## CaZn$_2$Si$_2$ (I4/mmm, #139)
r2SCAN results
unit-cell volume (10 atoms): 178.9 Å³

## Co$_3$Ni$_3$Sn$_4$Te$_3$S (Cm, #8)
SevenNet-l3i5 (machine-learned potential) results
unit cell volume: 530.5 Å³
number of atoms in the cell: 28

## manganese aluminum (Cmcm, #63)
SCAN+rVV10 results
volume of the unit cell: 112.2 Å³
number of formula units Z: 4
volume per atom: 14.03 Å³

## Nb2Au3 (I4/mmm)
PBEsol results
cell volume (Z = 2): 169.4 Å³

## AcInTeSe (I$\bar{4}$m2, #119)
rev-vdW-DF2 results
unit-cell volume: 568.8 Å³
number of formula units Z: 4
volume per atom: 35.55 Å³

## In$_3$GaO$_6$ (R3, #146)
r2SCAN results
unit cell volume (hexagonal axes): 356.7 Å³
number of atoms in the cell: 30

## AgIn$_6$Ga$_3$ (P2$_1$/c, #14)
r2SCAN results
conventional cell volume (Z = 2): 468.4 Å³

## AgInSTe (I2$_1$2$_1$2$_1$, #24)
PBEsol results
unit-cell volume (Z = 4): 448.4 Å³
volume per atom: 28.03 Å³

## Eu$_3$O$_2$(OH)$_2$ (R$\bar{3}$m, #166)
PBE results
unit cell volume (hexagonal axes): 384.2 Å³
number of formula units Z: 3
volume per atom: 14.23 Å³

## La$_4$Mg$_3$Ga (R$\bar{3}$m, #166)
PET-OMAD-S (machine-learned potential) results
cell volume (hexagonal axes, 24 atoms): 686.4 Å³

## Nb$_4$SiSb$_4$ (I4/m, #87)
LDA results
unit cell volume (18 atoms): 353.5 Å³

## La2PdPt3As4 (P-4m2)
r2SCAN results
volume of the unit cell: 197.8 Å³
number of formula units Z: 1

## La2TiO5 (Pnma)
HSE06+D3 results
volume of the conventional unit cell: 479.4 Å³
number of atoms in the cell: 32

## WZr$_3$C$_4$ (Amm2, #38)
PBEsol results
volume of the unit cell (16 atoms): 241.7 Å³
volume per atom: 15.11 Å³

## LuTa$_2$B$_6$ (P6/mmm, #191)
r2SCAN results
unit cell volume: 86.67 Å³
number of formula units Z: 1
volume per atom: 9.630 Å³

## K$_3$In$_2$Br$_5$ (I4/mmm, #139)
mBEEF results
conventional cell volume: 748.8 Å³
number of formula units Z: 2

## TiTa$_4$N$_6$ (P6$_3$22, #182)
PBEsol results
unit-cell volume: 234.3 Å³
number of atoms in the cell: 22

## Li$_3$AgCl$_4$ (Pm$\bar{3}$m, #221)
PW91 results
unit cell volume (8 atoms): 153.2 Å³

## Mg6Ga3Si2Ge (C2)
PET-OMAD-S (machine-learned potential) results
cell volume (Z = 2): 460.4 Å³

## Mg$_3$HgS$_4$ (Cmmm, #65)
r2SCAN-L results
conventional cell volume: 295.9 Å³
number of formula units Z: 2

## cubic Rb2PaTaO6 (Fm-3m)
r2SCAN results
cell volume V (40 atoms): 595.6 Å³

## LuTiO$_3$ (Pnma, #62)
r2SCAN+U results
volume of the conventional unit cell: 225.6 Å³
number of atoms in the cell: 20

## Ag$_2$ScCrO$_4$ (R$\bar{3}$m, #166)
r2SCAN+U results
unit-cell volume (hexagonal axes, Z = 3): 309.4 Å³

## Mn$_5$Fe$_7$Co$_2$Ge$_2$ (Pm, #6)
r2SCAN results
volume of the conventional unit cell (Z = 1): 193.0 Å³
volume per atom: 12.07 Å³

## Li2AlGa2As (P3m1)
PET-OMat-S (machine-learned potential) results
volume of the unit cell (Z = 1): 109.8 Å³
volume per atom: 18.30 Å³

## LiRaSeF (R$\bar{3}$m, #166)
r2SCAN+rVV10 results
volume of the unit cell (hexagonal axes): 589.2 Å³
number of formula units Z: 6

## hafnium titanate (C2/m, #12)
r2SCAN results
unit-cell volume: 304.3 Å³
number of atoms in the cell: 24
volume per atom: 12.68 Å³

## MgTcB4 (Cmmm)
r2SCAN results
cell volume V: 228.5 Å³
number of formula units Z: 4

## ScZrN2 (I41/amd)
revTPSS results
conventional cell volume (Z = 4): 186.7 Å³

## Ta12Os3Ru (I4/mmm)
PBEsol results
unit cell volume (Z = 2): 531.4 Å³

## molybdenum dinitride (P$\bar{6}$m2, #187)
HSE06 results
cell volume (Z = 1): 27.72 Å³

## ErMn$_4$Al$_8$ (I4/mmm, #139)
PBE results
conventional cell volume: 390.0 Å³
number of formula units Z: 2